First-principles data

## Mn₃O₈Sr₂Y [P4/mmm]
r²SCAN+U results
second-order elastic constant C11: 289 GPa
second-order elastic constant C12: 141 GPa
second-order elastic constant C13: 71.6 GPa
second-order elastic constant C33: 196 GPa
second-order elastic constant C44: 62.0 GPa
second-order elastic constant C66: 121 GPa

## Ti3IrS8 [R-3m]
r²SCAN+rVV10 results
second-order elastic constant C11: 123 GPa
second-order elastic constant C12: 35.3 GPa
second-order elastic constant C13: 12.2 GPa
second-order elastic constant C33: 42.0 GPa
second-order elastic constant C44: 5.9 GPa
second-order elastic constant C14: 1.1 GPa

## Tl2SiS3 [P-1]
r²SCAN+rVV10 results
second-order elastic constant C45: -2.1 GPa
second-order elastic constant C46: -0.2 GPa
second-order elastic constant C56: 3.2 GPa

## Sr2V3O8 [C2/m]
r²SCAN+U results
second-order elastic constant C11: 183 GPa
second-order elastic constant C12: 66.8 GPa
second-order elastic constant C13: 83.6 GPa
second-order elastic constant C22: 164 GPa
second-order elastic constant C23: 111 GPa
second-order elastic constant C33: 211 GPa

## Ca₂PdRh [P4/mmm]
DFT (r2SCAN) results
second-order elastic constant C11: 91.6 GPa
second-order elastic constant C12: 62.6 GPa
second-order elastic constant C13: 55.7 GPa
second-order elastic constant C33: 93.1 GPa
second-order elastic constant C44: 31.8 GPa
second-order elastic constant C66: 33.9 GPa

## Tutton salt K₂Mg(SeO₄)₂·6H₂O
DFT (r2SCAN) results
second-order elastic constant C46: 0.0 GPa

## BiPb₃Pt [P4₂/mnm]
r²SCAN+rVV10 results
second-order elastic constant C11: 74.7 GPa
second-order elastic constant C12: 44.2 GPa
second-order elastic constant C13: 48.7 GPa
second-order elastic constant C33: 79.5 GPa
second-order elastic constant C44: 23.7 GPa
second-order elastic constant C66: 20.3 GPa

## BeLa₃S₇Sb [P6₃]
DFT (r2SCAN) results
second-order elastic constant C11: 84.8 GPa
second-order elastic constant C12: 27.3 GPa
second-order elastic constant C13: 36.4 GPa
second-order elastic constant C33: 55.9 GPa
second-order elastic constant C44: 33.5 GPa

## CN₅O₂Rb [Cc]
DFT (r2SCAN) results
second-order elastic constant C11: 29.6 GPa
second-order elastic constant C12: 12.8 GPa
second-order elastic constant C13: 10.5 GPa
second-order elastic constant C22: 21.2 GPa
second-order elastic constant C23: 11.7 GPa
second-order elastic constant C33: 19.4 GPa

## Ca3CuZn3 [C2/m]
DFT (r2SCAN) results
second-order elastic constant C46: 2.1 GPa

## Ag₂In₃Y₂ [C2/m]
DFT (r2SCAN) results
second-order elastic constant C46: -0.9 GPa

## CuPt₂Zn [I4/mmm]
DFT (r2SCAN) results
second-order elastic constant C11: 282 GPa
second-order elastic constant C12: 169 GPa
second-order elastic constant C13: 184 GPa
second-order elastic constant C33: 220 GPa
second-order elastic constant C44: 93.8 GPa
second-order elastic constant C66: 100 GPa